DFT results

According to DFT-r2SCAN, Ag2AlBa6 (space group Immm) has a barium 5p occupation number per atom of 6.0, a barycentre of the filled part of the Ba 5p band referenced to the Fermi energy of -14.51 eV, a silver 4d occupation number per atom of 9.9, a barycentre of the filled part of the Ag 4d band referenced to the Fermi energy of -4.97 eV, an aluminum 3p occupation number per atom of 3.3 and a barycentre of the filled part of the Al 3p band referenced to the Fermi energy of -0.76 eV.

According to evGW@r²SCAN, GeMgO6Sc2 (space group R-3) (fixed MgY2GeO6 cell) has a calculated E_g of 7.31 eV.

According to MACE-MPA-0 (machine-learned potential), MgNi3S4 (space group P-43m) (fixed MnNi3S4 cell) has a lowest q = 0 optical phonon frequency ν_opt (minus sign if imaginary) of 84.35 cm-1.

At the r²SCAN+U+rVV10 level, CrF6In (space group C2/m) shows a CBM effective mass of 2.00 mₑ.

At the r²SCAN+rVV10 shifted to the HSE06 gap level, Ca6Bi3P (space group C2/m) shows a n(589 nm) at 19° from the a axis of 3.59, a refractive index for 589 nm light polarised parallel to the b-axis of 3.74 and a n (λ = 589 nm, E at 14° to c) of 4.06.

At the r²SCAN+U level, BaMo2O14P3 (space group Cc) (remark: the magnetic order is undecided) shows a net magnetization of 0.05 Bohr magnetons per atom.

At the r²SCAN+U level, F6MoSrTl (space group P-31c) shows a hole effective mass in the ab plane of 5.9 mₑ and a hole effective mass along the c axis of 4.0 mₑ.

At the r²SCAN and HSE06 level, CuMg2O3 (space group C2/m) shows an electronic contribution to the dielectric constant of 3.86, an ionic dielectric constant ε_ion of 8.86, an index of refraction (n) of 1.97, a refractive index anisotropy (Δn) of 0.267, a below-gap reflectance of 0.106 and an α_e of 6.61 Å³ per formula unit.